- Rh<sub>5</sub>PdPt<sub>6</sub> (No. 71): DFT-r2SCAN free-carrier plasma frequency 5.56 eV, Fermi-surface rms average of v<sub>F</sub> 3.45 ×10⁵ m/s, electrical resistivity times electron MFP 6.54 ×10⁻¹⁶ Ω m², lowest Drude plasma frequency 5.33 eV, maximum plasma frequency 5.72 eV, ρλ product along the best axis 6.22 ×10⁻¹⁶ Ω m²
- Zr<sub>4</sub>SiTe<sub>5</sub> (No. 12): r²SCAN+rVV10 free-carrier plasma frequency 2.66 eV, Fermi-surface rms average of v<sub>F</sub> 4.10 ×10⁵ m/s, electrical resistivity times electron MFP 31.3 ×10⁻¹⁶ Ω m², lowest Drude plasma frequency 1.53 eV, maximum plasma frequency 3.47 eV, ρλ product along the best axis 20.4 ×10⁻¹⁶ Ω m²
- Hf<sub>2</sub>ZrN (No. 52): DFT-r2SCAN free-carrier plasma frequency 1.50 eV, Fermi-surface rms average of v<sub>F</sub> 2.03 ×10⁵ m/s, electrical resistivity times electron MFP 48.9 ×10⁻¹⁶ Ω m², lowest Drude plasma frequency 1.15 eV, maximum plasma frequency 1.99 eV, ρλ product along the best axis 30.8 ×10⁻¹⁶ Ω m²
- CrMnNi<sub>2</sub> (No. 119): DFT-r2SCAN free-carrier plasma frequency 3.69 eV, Fermi-surface rms average of v<sub>F</sub> 2.47 ×10⁵ m/s, electrical resistivity times electron MFP 12.0 ×10⁻¹⁶ Ω m², lowest Drude plasma frequency 3.34 eV, maximum plasma frequency 4.31 eV, ρλ product along the best axis 10.6 ×10⁻¹⁶ Ω m²
- Ag<sub>2</sub>P<sub>3</sub>O<sub>9</sub> (No. 193): DFT-r2SCAN free-carrier plasma frequency 0.80 eV, Fermi-surface rms average of v<sub>F</sub> 1.31 ×10⁵ m/s, electrical resistivity times electron MFP 110 ×10⁻¹⁶ Ω m², lowest Drude plasma frequency 0.56 eV, maximum plasma frequency 1.13 eV, ρλ product along the best axis 57.6 ×10⁻¹⁶ Ω m²
- Na3CuTi3S8 (R-3m): DFT-r2SCAN free-carrier plasma frequency 1.78 eV, Fermi-surface rms average of v<sub>F</sub> 2.44 ×10⁵ m/s, electrical resistivity times electron MFP 39.7 ×10⁻¹⁶ Ω m², lowest Drude plasma frequency 0.51 eV, maximum plasma frequency 2.16 eV, ρλ product along the best axis 27.4 ×10⁻¹⁶ Ω m²
- La<sub>2</sub>FePtN (No. 123): DFT-r2SCAN free-carrier plasma frequency 3.22 eV, Fermi-surface rms average of v<sub>F</sub> 3.92 ×10⁵ m/s, electrical resistivity times electron MFP 20.1 ×10⁻¹⁶ Ω m², lowest Drude plasma frequency 3.02 eV, maximum plasma frequency 3.32 eV, ρλ product along the best axis 18.6 ×10⁻¹⁶ Ω m²
- V2WOs (Fm-3m): DFT-r2SCAN free-carrier plasma frequency 4.43 eV, Fermi-surface rms average of v<sub>F</sub> 4.56 ×10⁵ m/s, electrical resistivity times electron MFP 12.6 ×10⁻¹⁶ Ω m²
- Ca<sub>2</sub>IrPd<sub>3</sub>Sb<sub>4</sub> (No. 115): DFT-r2SCAN free-carrier plasma frequency 3.87 eV, Fermi-surface rms average of v<sub>F</sub> 4.58 ×10⁵ m/s, electrical resistivity times electron MFP 17.5 ×10⁻¹⁶ Ω m², lowest Drude plasma frequency 2.99 eV, maximum plasma frequency 4.23 eV, ρλ product along the best axis 14.6 ×10⁻¹⁶ Ω m²
- Ag<sub>2</sub>TeSe<sub>4</sub> (No. 55): r²SCAN+rVV10 free-carrier plasma frequency 2.85 eV, Fermi-surface rms average of v<sub>F</sub> 3.82 ×10⁵ m/s, electrical resistivity times electron MFP 26.3 ×10⁻¹⁶ Ω m², lowest Drude plasma frequency 1.35 eV, maximum plasma frequency 3.77 eV, ρλ product along the best axis 16.2 ×10⁻¹⁶ Ω m²
- Ag<sub>4</sub>Sn<sub>3</sub>Te<sub>8</sub> (No. 166): r²SCAN+rVV10 free-carrier plasma frequency 2.21 eV, Fermi-surface rms average of v<sub>F</sub> 4.02 ×10⁵ m/s, electrical resistivity times electron MFP 41.9 ×10⁻¹⁶ Ω m², lowest Drude plasma frequency 1.95 eV, maximum plasma frequency 2.33 eV, ρλ product along the best axis 38.1 ×10⁻¹⁶ Ω m²
- Au3GeP7 (P21/m): DFT-r2SCAN free-carrier plasma frequency 1.14 eV, Fermi-surface rms average of v<sub>F</sub> 3.48 ×10⁵ m/s, electrical resistivity times electron MFP 143 ×10⁻¹⁶ Ω m², lowest Drude plasma frequency 0.77 eV, maximum plasma frequency 1.33 eV, ρλ product along the best axis 98.5 ×10⁻¹⁶ Ω m²
- ScGaAl (No. 194): DFT-r2SCAN free-carrier plasma frequency 4.67 eV, Fermi-surface rms average of v<sub>F</sub> 6.33 ×10⁵ m/s, electrical resistivity times electron MFP 15.2 ×10⁻¹⁶ Ω m², lowest Drude plasma frequency 3.89 eV, maximum plasma frequency 5.93 eV, ρλ product along the best axis 9.99 ×10⁻¹⁶ Ω m²
- La<sub>2</sub>MgInN (No. 123): DFT-r2SCAN free-carrier plasma frequency 2.16 eV, Fermi-surface rms average of v<sub>F</sub> 4.16 ×10⁵ m/s, electrical resistivity times electron MFP 46.9 ×10⁻¹⁶ Ω m², lowest Drude plasma frequency 2.08 eV, maximum plasma frequency 2.29 eV, ρλ product along the best axis 45.6 ×10⁻¹⁶ Ω m²
- Sc<sub>5</sub>Ga<sub>2</sub>Sn<sub>2</sub> (No. 64): DFT-r2SCAN free-carrier plasma frequency 1.97 eV, Fermi-surface rms average of v<sub>F</sub> 2.54 ×10⁵ m/s, electrical resistivity times electron MFP 35.5 ×10⁻¹⁶ Ω m², lowest Drude plasma frequency 1.75 eV, maximum plasma frequency 2.25 eV, ρλ product along the best axis 27.8 ×10⁻¹⁶ Ω m²
- La<sub>2</sub>NiSn (No. 62): DFT-r2SCAN free-carrier plasma frequency 1.31 eV, Fermi-surface rms average of v<sub>F</sub> 2.07 ×10⁵ m/s, electrical resistivity times electron MFP 64.0 ×10⁻¹⁶ Ω m², lowest Drude plasma frequency 1.16 eV, maximum plasma frequency 1.38 eV, ρλ product along the best axis 57.7 ×10⁻¹⁶ Ω m²
- Y<sub>6</sub>NiS<sub>4</sub> (No. 63): DFT-r2SCAN free-carrier plasma frequency 2.70 eV, Fermi-surface rms average of v<sub>F</sub> 3.70 ×10⁵ m/s, electrical resistivity times electron MFP 26.8 ×10⁻¹⁶ Ω m², lowest Drude plasma frequency 1.88 eV, maximum plasma frequency 3.30 eV, ρλ product along the best axis 18.6 ×10⁻¹⁶ Ω m²
- Sc<sub>6</sub>Ni<sub>2</sub>Ru (No. 71): DFT-r2SCAN free-carrier plasma frequency 1.70 eV, Fermi-surface rms average of v<sub>F</sub> 1.64 ×10⁵ m/s, electrical resistivity times electron MFP 30.8 ×10⁻¹⁶ Ω m², lowest Drude plasma frequency 1.40 eV, maximum plasma frequency 1.87 eV, ρλ product along the best axis 27.6 ×10⁻¹⁶ Ω m²
- Pd<sub>4</sub>Zn<sub>5</sub>Al (No. 12): DFT-r2SCAN free-carrier plasma frequency 6.95 eV, Fermi-surface rms average of v<sub>F</sub> 9.68 ×10⁵ m/s, electrical resistivity times electron MFP 10.3 ×10⁻¹⁶ Ω m², lowest Drude plasma frequency 6.00 eV, maximum plasma frequency 7.46 eV, ρλ product along the best axis 8.75 ×10⁻¹⁶ Ω m²
- AmScSb (P4/nmm): r²SCAN+rVV10 free-carrier plasma frequency 2.04 eV, Fermi-surface rms average of v<sub>F</sub> 2.94 ×10⁵ m/s, electrical resistivity times electron MFP 36.0 ×10⁻¹⁶ Ω m², lowest Drude plasma frequency 1.73 eV, maximum plasma frequency 2.18 eV, ρλ product along the best axis 31.7 ×10⁻¹⁶ Ω m²
- ScZr (No. 12): DFT-r2SCAN free-carrier plasma frequency 3.01 eV, Fermi-surface rms average of v<sub>F</sub> 2.59 ×10⁵ m/s, electrical resistivity times electron MFP 15.8 ×10⁻¹⁶ Ω m², lowest Drude plasma frequency 2.63 eV, maximum plasma frequency 3.33 eV, ρλ product along the best axis 13.4 ×10⁻¹⁶ Ω m²
- Mg<sub>2</sub>WRh<sub>5</sub>B<sub>2</sub> (No. 127): DFT-r2SCAN free-carrier plasma frequency 3.56 eV, Fermi-surface rms average of v<sub>F</sub> 4.48 ×10⁵ m/s, electrical resistivity times electron MFP 18.8 ×10⁻¹⁶ Ω m², lowest Drude plasma frequency 2.95 eV, maximum plasma frequency 4.54 eV, ρλ product along the best axis 11.4 ×10⁻¹⁶ Ω m²
- CaAg<sub>2</sub>Zn<sub>3</sub> (No. 191): DFT-r2SCAN free-carrier plasma frequency 6.62 eV, Fermi-surface rms average of v<sub>F</sub> 8.63 ×10⁵ m/s, electrical resistivity times electron MFP 10.7 ×10⁻¹⁶ Ω m², lowest Drude plasma frequency 6.21 eV, maximum plasma frequency 7.37 eV, ρλ product along the best axis 9.34 ×10⁻¹⁶ Ω m²
- SrCoN (Pnma): DFT-r2SCAN free-carrier plasma frequency 2.88 eV, Fermi-surface rms average of v<sub>F</sub> 5.06 ×10⁵ m/s, electrical resistivity times electron MFP 30.7 ×10⁻¹⁶ Ω m², lowest Drude plasma frequency 0.29 eV, maximum plasma frequency 4.97 eV, ρλ product along the best axis 10.4 ×10⁻¹⁶ Ω m²